Compound  Symmetry  Method  Result
Y4IrGa3  Pmm2  DFT (r2SCAN)  plasma frequency ω$_{p}$ 2.79 eV; rms Fermi velocity ⟨v_F²⟩^(1/2) 3.02 ×10⁵ m/s; λ × ρ$_{0}$ 20.2 ×10⁻¹⁶ Ω m²; ω$_{p}$,min 1.32 eV; largest principal plasma frequency 3.61 eV; product of bulk resistivity and mean free path (ρ$_{0λ}$) along the optimal axis 12.6 ×10⁻¹⁶ Ω m²
PdFe$_{2}$MgO$_{6}$  R3  hybrid DFT (HSE06)  optical dielectric constant 6.73; refractive index (RI) 2.59; birefringence 0.062; normal-incidence reflectivity from ε$_{∞}$ 0.197; high-frequency polarizability α$_{∞}$ 16.2 Å³ per formula unit